Compound & Symmetry & Functional & Result \\
\hline
Co1 Mo1 Nb1 & Fmmm, no. 69 & DFT-PBEsol & logarithmic mean energy of the phonons that couple 18.4 meV; London penetration depth without defects 68 nm; coherence length without defects 44 nm; spread of the superconducting gap over the Fermi surface 40 %; product of λ and the phonons' mean square energy 299 meV²; depairing current density without defects 49 MA/cm² \\
Bi3 Se1 Zr5 & P6$_3$/mcm, no. 193 & DFT-r2SCAN & logarithmic mean energy of the phonons that couple 10.6 meV; London penetration depth without defects in r2SCAN 88 nm; coherence length without defects in r2SCAN 229 nm; spread of the superconducting gap over the Fermi surface in r2SCAN 36 %; product of λ and the phonons' mean square energy in r2SCAN 108 meV² \\
C6 P1 Sr2 & P$\bar{3}$m1, no. 164 & DFT-PBEsol & logarithmic mean energy of the phonons that couple 90.7 meV; product of λ and the phonons' mean square energy 5580 meV² \\
Ca1 H3 Rh1 & Pm$\bar{3}$m, no. 221 & DFT-PBEsol & logarithmic mean energy of the phonons that couple 68.3 meV; product of λ and the phonons' mean square energy 1732 meV² \\
CaRhN & P42/mmc & DFT-PBEsol & logarithmic mean energy of the phonons that couple 11.9 meV; London penetration depth without defects 48 nm; coherence length without defects 217 nm; spread of the superconducting gap over the Fermi surface 161 %; product of λ and the phonons' mean square energy 609 meV² \\
Tc2RuC & P-6m2 & DFT-r2SCAN & logarithmic mean energy of the phonons that couple 30.4 meV; London penetration depth without defects in r2SCAN 37 nm; coherence length without defects in r2SCAN 605 nm; spread of the superconducting gap over the Fermi surface in r2SCAN 33 %; product of λ and the phonons' mean square energy in r2SCAN 649 meV² \\
CsCl-type LuPd & Pm$\bar{3}$m, no. 221 & DFT-PBEsol & logarithmic mean energy of the phonons that couple 9.2 meV; product of λ and the phonons' mean square energy 31 meV² \\
Li1 Nb1 Ru2 & Fm$\bar{3}$m, no. 225 & DFT-PBEsol & logarithmic mean energy of the phonons that couple 16.3 meV; London penetration depth without defects 53 nm; coherence length without defects 37 nm; spread of the superconducting gap over the Fermi surface 51 %; product of λ and the phonons' mean square energy 290 meV² \\
Li2SrAl & Fm-3m & DFT-PBEsol & logarithmic mean energy of the phonons that couple 11.7 meV; London penetration depth without defects 78 nm; coherence length without defects 77 nm; spread of the superconducting gap over the Fermi surface 36 %; product of λ and the phonons' mean square energy 283 meV² \\
Al3 Ti2 & Fdd2, no. 43 & DFT-PBEsol & logarithmic mean energy of the phonons that couple 22.5 meV; product of λ and the phonons' mean square energy 175 meV² \\
Mo3 Tc1 & Fm$\bar{3}$m, no. 225 & DFT-PBEsol & logarithmic mean energy of the phonons that couple 18.0 meV; London penetration depth without defects 38 nm; coherence length without defects 14 nm; spread of the superconducting gap over the Fermi surface 30 %; product of λ and the phonons' mean square energy 498 meV² \\
Al3 Sr1 Zn1 & I4mm, no. 107 & DFT-PBEsol & logarithmic mean energy of the phonons that couple 20.2 meV; product of λ and the phonons' mean square energy 160 meV² \\